Calculated properties

* Ir2FeMg (No. 123): DFT (r2SCAN) (remark: with spin-orbit coupling) signed distance to the hull of all other phases (positive above) 43 meV atom⁻¹